First-principles data

Crystal & Symmetry & Method & Remark & Result \\
\hline
Ti3CN2 & C2/m & GFN1-xTB (tight binding) & - & volume of the conventional unit cell (24 atoms) 226.0 Å³ \\
cesium titanium selenide Cs₂TiSe₄ & C2/m, monoclinic & r2SCAN+rVV10 & - & cell volume 1011 Å³; number of atoms in the cell 28 \\
barium gold silicide BaAuSi & P6̄m2, hexagonal & r2SCAN & - & volume of the conventional unit cell 81.66 Å³; number of atoms in the cell 3 \\
Sc₂SbTe₃ & Cm, monoclinic & r2SCAN+rVV10 & - & unit cell volume (Z = 24) 4313 Å³ \\
intermetallic Ni₄Zn₃Al & I4/mmm, tetragonal & LDA & - & cell volume V (Z = 2) 179.0 Å³ \\
intermetallic AuCu₂Al & F4̄3m, cubic & PBEsol & - & volume of the unit cell (Z = 4) 216.9 Å³ \\
Cs2MgHgF6 & Fm-3m & PBE0 & - & cell volume V 673.6 Å³; number of formula units Z 4 \\
calcium bismuth oxide CaBiO₃ & R3̄, rhombohedral & MACE-MPA-0 (machine-learned potential) & - & conventional cell volume (hexagonal axes, 30 atoms) 462.2 Å³; volume per atom 15.41 Å³ \\
GaAl2AsSb2 & Imm2 & PBE & - & conventional cell volume (12 atoms) 337.1 Å³ \\
scandium rhodium germanide ScRhGe & P6̄2m, hexagonal & PBEsol & - & cell volume 144.5 Å³; number of atoms in the cell 9 \\
calcium copper ruthenium germanide CaCuRuGe₂ & I4̄m2, tetragonal & HSE06 & - & unit cell volume 176.4 Å³; number of atoms in the cell 10; volume per atom 17.64 Å³ \\
intermetallic Re₃Ga & I4/mmm, tetragonal & PBEsol & - & unit cell volume (8 atoms) 115.3 Å³; volume per atom 14.42 Å³ \\
Hg(PF₆)Cl & C2, monoclinic & r2SCAN+rVV10 & - & cell volume 258.7 Å³; number of formula units Z 2 \\
Mg₄MoTeO₁₀ & Amm2, orthorhombic & HSE06 & - & cell volume V 382.5 Å³; number of formula units Z 2 \\
intermetallic LiLaNi & Pnma, orthorhombic & r2SCAN & - & unit cell volume 246.0 Å³; number of atoms in the cell 12 \\
zirconium vanadium germanide ZrVGe₂ & P4/mmm, tetragonal & PBEsol & - & unit cell volume (4 atoms) 70.90 Å³ \\
Sr₂Ti₂As₂OF₂ & I4/mmm, tetragonal & PBEsol & - & volume of the conventional unit cell (Z = 2) 309.7 Å³ \\
PdSeS & Pca2₁, orthorhombic & r2SCAN+rVV10 & - & unit cell volume (Z = 4) 246.1 Å³; volume per atom 20.51 Å³ \\
In₂TeSe₂ & I4₁md, tetragonal & HSEsol & - & volume of the unit cell 680.2 Å³; number of atoms in the cell 20 \\
Ag2CdPbSSe3 & Amm2 & r2SCAN & - & volume of the unit cell (32 atoms) 894.6 Å³; volume per atom 27.96 Å³ \\
Ca2Pd6Sb & C2/m & r2SCAN & - & volume of the unit cell (18 atoms) 343.1 Å³ \\
AgZnInS3 & Cm & HISS+SOC & - & unit cell volume (12 atoms) 272.3 Å³ \\
CaEuO(BO₃) & Pnma, orthorhombic & r2SCAN & - & volume of the conventional unit cell (Z = 4) 374.9 Å³ \\
Hg2Zn3S3Se2 & R3m & Stillinger-Weber (force field) & - & cell volume V (hexagonal axes, 30 atoms) 686.2 Å³; volume per atom 22.87 Å³ \\
Pb2ZrTiO6 & P4/mmm & SevenNet-l3i5 (machine-learned potential) & - & cell volume 138.0 Å³; number of atoms in the cell 10 \\
zirconium molybdenum nitride ZrMoN & P31m, trigonal & PBEsol & - & cell volume V 121.3 Å³; number of atoms in the cell 9 \\
chromium oxide Cr₃O₅ & P1̄, triclinic & r2SCAN+U & - & volume of the unit cell (16 atoms) 156.5 Å³; volume per atom 9.780 Å³ \\
intermetallic CaY₃Au₆ & P4/mmm, tetragonal & r2SCAN & - & unit cell volume 218.5 Å³; number of atoms in the cell 10 \\
intermetallic TiNi₄Sn₃ & I4/mmm, tetragonal & BEEF-vdW & - & cell volume V 250.9 Å³; number of formula units Z 2 \\
FeZn & Pm-3m & r2SCAN & doubtful & unit cell volume (Z = 1) 25.60 Å³; volume per atom 12.80 Å³ \\
TaRhSn & F-43m & LDA & - & volume of the unit cell 224.8 Å³; number of atoms in the cell 12 \\
K₂PdCl₄ (potassium palladium(II) chloride) & P4/mmm, tetragonal & LAK & - & cell volume (7 atoms) 200.7 Å³ \\